| formula | symmetry | functional | computed E_g [eV] | experimental value |
|---|---|---|---|---|
| C14H14ClN | P-1, #2 | HSE06 | 3.81 | - |
| Sr3PbTe4 | Pmmm, #47 | HSE06 | 2.18 | - |
| LaBiO2Se | P21/m, #11 | r2SCAN+D4 | 2.67 | - |
| Mg2Ga2Se4S | P-3m1, #164 | HSE06 | 1.63 | - |
| Cd4SiSe6 | Cc, #9 | r2SCAN+rVV10 | 1.31 | band gap = 1.74 eV (single crystal, direct, photocurrent quantum yield spectra) |
| CrMnAl | P3m1, #156 | HSE06 | 0.00 | - |
| Mo9O26Cl2 | Cm, #8 | r2SCAN+rVV10 | 1.82 | - |
| HgTeCl | C2/m, #12 | HSE06 | 1.26 | - |
| Rb2TaSCl5 | I4mm, #107 | PBEsol | 2.15 | - |
| La6RhAg2C | P21/c | r²SCAN | 0.00 | - |
| Fr2NbAtBr5 | I4mm, #107 | HSE06 | 1.16 | - |
| Ta2MoS6 | Cm, #8 | HSE06 | 0.00 | - |
| Zn2P2S6 (zinc phosphorus trisulfide) | C2/m, #12 | HSE06 | 3.18 | optical gap = 3.4 eV |
| YCu3O4 | Pm-3n | HSE06 | 0.13 | - |
| Pd4CuAl5 | P4/mmm | r²SCAN | 0.00 | - |
| Rb3NaS2 | Ibam, #72 | HSE06 | 3.09 | - |